crystal & symmetry & theory & result \\
\hline
Ta$_{2}$NaLaO$_{7}$ & I$\bar{4}$m2, #119 & DFT-PBE & cell volume 331.5 Å³; number of formula units Z 2 \\
GaCa$_{2}$Si & Amm2, #38 & DFT-PBEsol & unit cell volume 194.5 Å³; number of atoms in the cell 8 \\
Zr5Ir3 & P63/mcm & DFT-r2SCAN & unit cell volume (16 atoms) 309.0 Å³ \\
Mo$_{4}$NbSc & F$\bar{4}$3m, #216 & DFT-r2SCAN & cell volume V (24 atoms) 420.5 Å³ \\
ZnCdTe$_{2}$ & P3m1, #156 & Stillinger-Weber (force field) & cell volume V 124.1 Å³; number of formula units Z 1; volume per atom 31.02 Å³ \\
SrMgO2 & P4/nmm & MACE-MPA-0+D3(BJ) (machine-learned potential) & volume of the unit cell (Z = 2) 110.5 Å³ \\
PbZnBaSb & I4/mmm, #139 & r²SCAN+rVV10 & conventional cell volume 495.5 Å³; number of formula units Z 4 \\
Al$_{3}$In$_{2}$N$_{5}$ & P6$_{3}$mc, #186 & DFT-r2SCAN & unit cell volume 248.0 Å³; number of formula units Z 2 \\
Ba$_{2}$Cd$_{2}$P$_{2}$O$_{11}$Se & P2$_{1}$/c, #14 & DFT-r2SCAN & cell volume V (Z = 4) 1119 Å³ \\
Pb5CdS3Te3 & P3m1 & SevenNet-l3i5 (machine-learned potential) & unit-cell volume (Z = 1) 358.5 Å³ \\
GaInZn$_{3}$O$_{6}$ & R3m, #160 & DFT-r2SCAN & unit-cell volume (hexagonal axes) 387.4 Å³; number of formula units Z 3 \\
Ca2AuN & Cmcm & DFT-r2SCAN & cell volume V (16 atoms) 313.8 Å³ \\
AlTi$_{2}$TaB$_{8}$ & P6/mmm, #191 & DFT-r2SCAN & unit cell volume (12 atoms) 104.1 Å³ \\
NbTaRb6Se6Te2 & #8 & DFT-PBEsol & unit-cell volume (32 atoms) 1169 Å³; volume per atom 36.52 Å³ \\
H$_{2}$AsPZrO$_{6}$ & P3, #143 & r²SCAN+D3(BJ) & unit cell volume 140.4 Å³; number of atoms in the cell 11; volume per atom 12.77 Å³ \\
MgNaSb & P4/nmm, #129 & PET-OMAD-S (machine-learned potential) & unit cell volume 161.8 Å³; number of atoms in the cell 6 \\
MgCdSi2As4 & Fmm2 & PET-MAD-S 1.6 (machine-learned potential) & conventional cell volume 760.3 Å³; number of atoms in the cell 32 \\
PaLi$_{6}$O$_{6}$ & R$\bar{3}$m, #166 & DFT-r2SCAN & unit-cell volume (hexagonal axes) 456.7 Å³; number of atoms in the cell 39 \\
CuZr$_{2}$Hf & P4/mmm, #123 & DFT (LDA) & volume of the unit cell (Z = 1) 74.84 Å³; volume per atom 18.71 Å³ \\
TaNbP2 & C2 & PET-MAD-S 1.6+D3(BJ) (machine-learned potential) & conventional cell volume (24 atoms) 373.7 Å³ \\
MgTe & Fm-3m & r²SCAN+rVV10 & unit cell volume (8 atoms) 208.0 Å³; volume per atom 26.00 Å³ \\
PdPtTe$_{4}$ & P2$_{1}$/c, #14 & PET-OMAD-S (machine-learned potential) & cell volume V (Z = 2) 286.0 Å³ \\
AlCdSrF$_{7}$ & C2/c, #15 & DFT-r2SCAN & cell volume 1002 Å³; number of formula units Z 8 \\
CoYC$_{2}$ & Amm2, #38 & DFT-PBEsol & volume of the unit cell (Z = 2) 93.28 Å³; volume per atom 11.66 Å³ \\